SnAl₃ in I4/mmm, No. 139; PBEsol; conventional cell volume: 152.4 Å³; number of atoms in the cell: 8; volume per atom: 19.05 Å³
calcium imide in Pnma, No. 62; r²SCAN; conventional cell volume: 136.7 Å³; number of atoms in the cell: 12
Th₃C₂O in Immm, No. 71; r2SCAN+rVV10; conventional cell volume (12 atoms): 219.0 Å³; volume per atom: 18.25 Å³
ZnNi₃Hf₄ in P4/mmm, No. 123; SevenNet-l3i5 (machine-learned potential); conventional cell volume: 132.5 Å³; number of atoms in the cell: 8